CdHg2Se3 [P3m1] | PET-OMAD-S (machine-learned potential) | cell volume: 171.5 Å³ | number of formula units Z: 1 | volume per atom: 28.59 Å³
Hf3SiO8 [P-43m] | PBEsol | unit cell volume (12 atoms): 124.0 Å³
cubic cesium lead fluoride [Pm-3m] | PET-MAD-S 1.6 (machine-learned potential) | volume of the conventional unit cell: 112.7 Å³ | number of formula units Z: 1
tetragonal Mg-Ru-Cu compound Mg4RuCu3 [P4/mmm] | r2SCAN-L | unit cell volume (Z = 1): 120.7 Å³
hexagonal Rh-Ni compound RhNi3 [P63/mmc] | r2SCAN | unit-cell volume (Z = 2): 92.12 Å³ | volume per atom: 11.51 Å³
LaAuIn5 [P4/mmm] | r2SCAN+SOC | volume of the conventional unit cell: 178.4 Å³ | number of formula units Z: 1
orthorhombic tin molybdenum oxide SnMoO4 [Cmmm] | r2SCAN | unit cell volume (Z = 2): 142.0 Å³ | volume per atom: 11.83 Å³
monoclinic lutetium zirconium sulfide Lu2ZrS5 [C2/c] | r2SCAN+rVV10 | volume of the unit cell (Z = 4): 751.4 Å³
monoclinic zirconia | r2SCAN | unit cell volume (Z = 4): 141.8 Å³
trigonal Ga3Pb3Ge2SbO14 [P321] | r2SCAN | volume of the unit cell: 318.1 Å³ | number of formula units Z: 1
monoclinic lutetium tantalum selenide LuTaSe4 [P2/c] | PBEsol | unit cell volume: 283.9 Å³ | number of atoms in the cell: 12 | volume per atom: 23.66 Å³
hexagonal Al3Be6MgCa2As9 [P63] | r2SCAN | conventional cell volume (42 atoms): 787.9 Å³
monoclinic Mg-Pd-In compound Mg4Pd2In3 [C2/m] | r2SCAN | conventional cell volume (18 atoms): 361.8 Å³
cubic thallium silver titanium fluoride Tl2AgTiF6 [Fm-3m] | SevenNet-l3i5 (machine-learned potential) | volume of the conventional unit cell: 828.1 Å³ | number of atoms in the cell: 40
n-butane (C4H10) | HSE06+D3 | volume of the unit cell (Z = 2): 216.6 Å³ | volume per atom: 7.735 Å³
pyrite-type MgSe2 [Pa-3] | r2SCAN | cell volume V: 270.0 Å³ | number of atoms in the cell: 12
SrPt4P6 [C2/c] | PET-OMat-S (machine-learned potential) | volume of the unit cell: 777.1 Å³ | number of formula units Z: 4
cubic Al-Cu compound AlCu [Pm-3m] | r2SCAN | unit cell volume (Z = 1): 25.84 Å³
cubic Ca-Mg-Ga compound CaMgGa2 [Fm-3m] | MS2 | unit cell volume: 338.7 Å³ | number of atoms in the cell: 16
monoclinic potassium cobalt sulfide KCoS2 [C2/c] | r2SCAN | unit cell volume: 384.8 Å³ | number of atoms in the cell: 16
tetragonal lithium manganese nitride Li5MnN4 [P-42m] | r2SCAN | conventional cell volume: 105.1 Å³ | number of atoms in the cell: 10
orthorhombic Ag2SrGeS4 [Pmn21] | SevenNet-l3i5 (machine-learned potential) | cell volume V (16 atoms): 401.6 Å³ | volume per atom: 25.10 Å³
cubic cesium germanium iodide [Pm-3m] | r2SCAN+D3(BJ) | cell volume V: 207.4 Å³ | number of atoms in the cell: 5
Al2NP [P-6m2] | rVV10 | unit cell volume (4 atoms): 84.41 Å³ | volume per atom: 21.10 Å³